{"compound": "baddeleyite-type hafnium(IV) oxide", "system": "Lu_Hf–Lu_Hf complex", "method": "r2SCAN meta-GGA", "E_bind (Lu_Hf^-1 + Lu_Hf^-1 -> (Lu_Hf–Lu_Hf)^-2, positive means attraction) [eV]": -0.19}